r²SCAN and HSE06 predicts that ZnMnCr4Se8 (space group F-43m, no. 216) has a highest polar longitudinal frequency of 292 cm-1.

DFT (r2SCAN) predicts that the MnCo2Ga3(100) surface (space group P4/mmm, no. 123) (a half layer of MnCo2 termination above 3 Ga) has a work function of 4.17 eV.

hybrid DFT (HSE06) predicts that KWF6 (space group Immm, no. 71) has a sizes of the largest moments within atomic spheres (W) of 0.44 μB.

DFT (r2SCAN) predicts that La2Ni3PdSb4 (space group P-4m2, no. 115) has a computed band gap with spin-orbit coupling of 0.00 eV.

r²SCAN+rVV10 predicts that TeAt3 (space group C2/m, no. 12) has a formation energy of -0.03 eV/atom.

hybrid DFT (HSE06) predicts that the Te vacancy in B3 BeTe (remark: further charges may be stable) has a transition level above valence band (+2/+1) of 1.25 eV, a transition level below conduction band (+2/+1) of 1.44 eV, a transition level above valence band (+1/0) of 1.47 eV, a transition level below conduction band (+1/0) of 1.22 eV, a transition level above valence band (0/-2) of 2.13 eV and a transition level below conduction band (0/-2) of 0.56 eV.

r²SCAN+rVV10 gives Ti3AlN(100) on an Ir(100) substrate a work of separation of 5.45 J/m², a shortest distance across of 2.46 Å and a contact potential of -1.51 eV.

hybrid DFT (HSE06) gives ZnCdHg4S2Se4 (space group Cm, no. 8) a formation energy of -0.45 eV/atom.

DFT (r2SCAN) gives La2IrAgZn (space group P2_1/m, no. 11) a unscreened plasma energy of free electrons of 2.83 eV, a least unscreened plasma energy over polarisations of 2.24 eV, a lowest plasmon of 12.11 eV, a plasmonic quality −ε1/ε2 at 633 nm of 0.14, a sunlight absorbed by an opaque piece of 41 % and a daylight through a 10 nm film of 31 %.

r²SCAN+rVV10 predicts that Rb3LiU3Se8 (space group R-3m, no. 166) has a magnetisation of 0.15 T.

r²SCAN+rVV10 gives SrMgSb2 (space group Pnma, no. 62) a sunlight absorbed by an opaque piece of 59 %, a daylight through a 10 nm film of 49 %, a width of hyperbolic range of 0.00 eV and a mean interband ε2 from 800 to 2500 nm of 15.

DFT (r2SCAN) predicts that CaZr4Pd5 (space group P4/mmm, no. 123) has a mean Bader basin volume (Ca) of 14.9 Å³, a mean Bader basin volume (Zr) of 14.5 Å³ and a mean Bader basin volume (Pd) of 24.4 Å³.

r²SCAN+rVV10 shifted to the HSE06 gap predicts that Sb2Te5 (space group C2/m, no. 12) has a refractive index at 589 nm (along b) of 4.98, a refractive index at 589 nm (perpendicular to the ab plane) of 4.75 and a refractive index at 589 nm (along a) of 4.93.

DFT (r2SCAN) gives Sr2Cu2ZnO2Se2 (space group I4/mmm, no. 139) an elastic constant (C11) of 165 GPa, an elastic constant (C12) of 72.4 GPa, an elastic constant (C13) of 47.9 GPa, an elastic constant (C33) of 98.4 GPa, an elastic constant (C44) of 28.9 GPa and an elastic constant (C66) of 56.1 GPa.

DFT (r2SCAN) predicts that NiSiAsP2 (space group Cm, no. 8) has a nearest neighbours (Ni–P) of 2.26 Å, a nearest neighbours (Ni–Si) of 2.28 Å, a nearest neighbours (Si–P) of 2.29 Å and a nearest neighbours (As–P) of 2.36 Å.

r²SCAN's bands fitted to HSE06's (with spin-orbit coupling) gives KSn (space group I4_1/acd, no. 142) a band gap of the bands used, in HSE06 with spin-orbit coupling of 1.20 eV.